DFT results

Formula  Symmetry  Method  Result
cubic HK3Te  Pm-3m  r2SCAN+rVV10  occupation n_5p per Te atom 5.3; band center ε_5p − E_VBM of occupied Te states -0.45 eV
orthorhombic BiGaO3  Pmc21  r²SCAN  occupation n_4p per Ga atom 0.8; band center ε_4p − E_VBM of occupied Ga states -3.91 eV; occupation n_2p per O atom 5.0; band center ε_2p − E_VBM of occupied O states -2.50 eV
Li2HgGeO4  I-42m  r²SCAN  occupation n_2p per O atom 5.1; band center ε_2p − E_VBM of occupied O states -2.26 eV
rhombohedral Ir3Mg2Ta2  R-3m  r²SCAN  occupation n_5d per Ta atom 3.9; occupied Ta 5d band center relative to the Fermi level -3.52 eV; occupation n_5d per Ir atom 8.1; occupied Ir 5d band center relative to the Fermi level -3.49 eV
monoclinic Ba2Co4Gd2O11  P2/m  r2SCAN+U  occupation n_5p per Ba atom 5.9; occupied Ba 5p band center relative to the Fermi level -11.66 eV; occupation n_5d per Gd atom 1.1; occupied Gd 5d band center relative to the Fermi level -3.78 eV; occupation n_4f per Gd atom 7.1; occupied Gd 4f band center relative to the Fermi level -3.91 eV
tetragonal Rb4S5U  I4  r2SCAN+rVV10  occupation n_4p per Rb atom 6.0; band center ε_4p − E_VBM of occupied Rb states -10.09 eV; occupation n_6d per U atom 2.9; occupation n_5f per U atom 2.7; band center ε_5f − E_VBM of occupied U states -1.04 eV; occupation n_3p per S atom 4.7
monoclinic ordered In0.5Ga0.5  P21/m  r²SCAN  occupation n_5s per In atom 1.2; occupied In 5s band center relative to the Fermi level -4.69 eV; occupation n_5p per In atom 1.6; occupied In 5p band center relative to the Fermi level -3.92 eV; occupation n_4s per Ga atom 1.2; occupied Ga 4s band center relative to the Fermi level -5.77 eV
tetragonal AgBiF4  I41md  r²SCAN  occupation n_2p per F atom 5.7; band center ε_2p − E_VBM of occupied F states -4.03 eV
orthorhombic Co2InY2  Immm  r²SCAN  occupation n_4d per Y atom 2.1; occupied Y 4d band center relative to the Fermi level -1.84 eV; occupation n_3d per Co atom 7.8; occupied Co 3d band center relative to the Fermi level -2.09 eV; occupation n_5s per In atom 1.2; occupied In 5s band center relative to the Fermi level -5.96 eV
tetragonal As2La2O2PdTi  P-4m2  r²SCAN  occupation n_5d per La atom 1.4; band center ε_5d − E_VBM of occupied La states -4.30 eV; occupation n_4f per La atom 0.2; band center ε_4f − E_VBM of occupied La states -3.45 eV; occupation n_3d per Ti atom 2.8; band center ε_3d − E_VBM of occupied Ti states -2.15 eV
tetragonal GePdSi2Sr  I4mm  r²SCAN  occupation n_3p per Si atom 2.8; occupied Si 3p band center relative to the Fermi level -3.61 eV
rhombohedral Ba3InS6Sm  R-3c  r2SCAN+rVV10  occupation n_5p per Ba atom 6.0; band center ε_5p − E_VBM of occupied Ba states -11.75 eV; occupation n_5d per Sm atom 1.8; occupation n_5s per In atom 0.9; band center ε_5s − E_VBM of occupied In states -5.89 eV; occupation n_5p per In atom 1.6